When interstitial Al in WO3 (P21/c) (in the growth that favours it most) is calculated with r2SCAN with HSE06 band edges (remark: further charges may be stable), the defect formation energy E^f for a mid-gap Fermi level is -2.11 eV. We ran r2SCAN with HSE06 band edges on a zinc vacancy in ZnAlAsS (R3m) (in the growth that favours it most) (remark: further charges may be stable) and found that its defect formation energy E^f for a mid-gap Fermi level is 1.36 eV. When a substitutional vanadium impurity at the tungsten site in ordered WSe0.5S1.5 (Pm) (site 1b at 0.49 0.5 1.0, in the growth that favours it most) is calculated with r2SCAN+rVV10 with HSE06 band edges, the defect formation energy E^f for a mid-gap Fermi level is -0.24 eV. When N on O's site in Bi3B5O12 (Pnma) (site 4c at 0.28 0.25 0.55, in the growth that favours it most) is calculated with r2SCAN+rVV10 with HSE06 band edges, the defect formation energy E^f for a mid-gap Fermi level is 2.44 eV. We ran r2SCAN with HSE06 band edges on a substitutional samarium impurity at the silver site in AgCuS (Pnma) (in the growth that favours it most) (remark: further charges may be stable) and found that its defect formation energy E^f for a mid-gap Fermi level is 3.14 eV. We ran r2SCAN with HSE06 band edges on a substitutional beryllium impurity at the gallium site in wurtzite GaN (in the growth that favours it most) and found that its defect formation energy E^f for a mid-gap Fermi level is 1.32 eV. When O on Te's site in Ba2Ge2Te5 (Pna21) (site 4a at 0.06 0.68 0.95, in the growth that favours it most) is calculated with r2SCAN+rVV10 with HSE06 band edges, the defect formation energy E^f for a mid-gap Fermi level is 1.13 eV. We ran r2SCAN with HSE06 band edges on a substitutional phosphorus impurity at the chromium site in RbBiCr4O14 (P21/c) (site 4e at 0.23 0.05 0.63, in equilibrium with the phases into which the crystal would decompose) and found that its defect formation energy E^f for a mid-gap Fermi level is 1.06 eV. We ran r2SCAN with HSE06 band edges on a substitutional lead impurity at the bismuth site in Ba3Bi2(PO4)4 (C2/c) (in the growth that favours it most) and found that its defect formation energy E^f for a mid-gap Fermi level is -0.42 eV. We ran r2SCAN+rVV10 with HSE06 band edges on a substitutional carbon impurity at the antimony site in anti-Ruddlesden-Popper Ca4Sb2O (in the growth that favours it most) and found that its defect formation energy E^f for a mid-gap Fermi level is 2.48 eV. When Ti vacancy in TiGeO4 (P21/c) (in the growth that favours it most) is calculated with r2SCAN with HSE06 band edges, the defect formation energy E^f for a mid-gap Fermi level is 4.70 eV. We ran r2SCAN with HSE06 band edges on a substitutional tin impurity at the arsenic site in RhAs2 (P21/c) (site 4e at 0.34 0.63 0.13, in the growth that favours it most) and found that its defect formation energy E^f for a mid-gap Fermi level is 0.47 eV. We ran r2SCAN with HSE06 band edges on a substitutional cobalt impurity at the zinc site in AgZn2InS4 (I-42m) (in the growth that favours it most) (remark: further charges may be stable) and found that its defect formation energy E^f for a mid-gap Fermi level is 0.03 eV. We ran r2SCAN with HSE06 band edges on a substitutional tin impurity at the indium site in β-In2S3 (site 8c at 0 0 0, in the growth that favours it most) (remark: further charges may be stable) and found that its defect formation energy E^f for a mid-gap Fermi level is -0.35 eV. We ran r2SCAN with HSE06 band edges on an aluminum interstitial in Al4GeO8 (C2/m) (in the growth that favours it most) and found that its defect formation energy E^f for a mid-gap Fermi level is 4.10 eV. We ran r2SCAN+rVV10 with HSE06 band edges on a substitutional oxygen impurity at the fluorine site in C16H8F4N2S2 (P21/c) (site 4e at 0.17 0.05 0.11, in equilibrium with the phases into which the crystal would decompose) and found that its defect formation energy E^f for a mid-gap Fermi level is 0.73 eV. When hydrogen in an interstitial position in HfSnO4 (Cmmm) (in the growth that favours it most) is calculated with r2SCAN with HSE06 band edges, the defect formation energy E^f for a mid-gap Fermi level is 0.19 eV. When hydrogen in an interstitial position in pseudowollastonite-type BaGeO3 (C2/c) (in the growth that favours it most) is calculated with r2SCAN with HSE06 band edges, the defect formation energy E^f for a mid-gap Fermi level is 0.37 eV. We ran r2SCAN with HSE06 band edges on As vacancy in Ti2Rh2SbAs (Pm) (site 1b at 0.62 0.5 0.37, in the growth that favours it most) (remark: further charges may be stable) and found that its defect formation energy E^f for a mid-gap Fermi level is 3.50 eV. When a zinc-on-magnesium antisite in MgZn2S3 (Imm2) (in the growth that favours it most) is calculated with r2SCAN with HSE06 band edges, the defect formation energy E^f for a mid-gap Fermi level is -0.06 eV. When a substitutional phosphorus impurity at the silicon site in SiSe2 (I4/mcm) (in the growth that favours it most) is calculated with r2SCAN+rVV10 with HSE06 band edges, the defect formation energy E^f for a mid-gap Fermi level is 0.96 eV. When a zinc-on-selenium antisite in ZnRh2Se4 (Fd-3m) (in the growth that favours it most) is calculated with r2SCAN with HSE06 band edges (remark: further charges may be stable), the defect formation energy E^f for a mid-gap Fermi level is 2.18 eV. When an oxygen vacancy in CsPbAsO4 (P21/m) (site 2e at 0.91 0.25 0.69, in the growth that favours it most) is calculated with r2SCAN with HSE06 band edges (remark: further charges may be stable; From another starting structure this defect rearranged the whole cell, so a lower form exists, its energies are upper limits, and its levels may be wrong), the defect formation energy E^f for a mid-gap Fermi level is 0.19 eV. We ran r2SCAN+rVV10 with HSE06 band edges on Nb on Ag's site in Ag3NbSe2S2 (Cmm2) (site 2a at 0 0 0, in the growth that favours it most) (remark: further charges may be stable) and found that its defect formation energy E^f for a mid-gap Fermi level is 2.79 eV.